Within r2SCAN, HfTi4Zn5 (P4/mmm) is found to have a N(E$_F$) of 0.25 per eV per atom. Nd3Te4 (I-43d) was studied in r2SCAN+rVV10, where its N(E$_F$) equals 0.67 per eV per atom. Within r2SCAN+U, LaAg$_2$CuF$_8$ (No. 2) is found to have a N(E$_F$) of 0.40 per eV per atom. Within r2SCAN+rVV10, Ca$_2$NiRh (No. 160) is found to have a N(E$_F$) of 0.95 per eV per atom. Ba$_2$IrS (No. 11) was studied in r2SCAN+rVV10, where its N(E$_F$) equals 0.23 per eV per atom. Ag$_2$RhGa (No. 123) was studied in r2SCAN, where its N(E$_F$) equals 0.21 per eV per atom. Within r2SCAN, Rh$_3$PdB$_2$ (No. 6) is found to have a N(E$_F$) of 0.71 per eV per atom. Within r2SCAN+rVV10, Rb4HgBr7 (C2/m) is found to have a N(E$_F$) of 0.047 per eV per atom. Hf$_6$Ru$_7$Ga$_{16}$ (No. 225) was studied in r2SCAN, where its N(E$_F$) equals 0.44 per eV per atom. NbRh$_2$Cu (No. 123) was studied in r2SCAN, where its N(E$_F$) equals 0.22 per eV per atom. CaAg$_2$Ge (No. 8) was studied in r2SCAN, where its N(E$_F$) equals 0.34 per eV per atom. Within r2SCAN, Mn2AgAu9 (P4/mmm) is found to have a N(E$_F$) of 0.35 per eV per atom.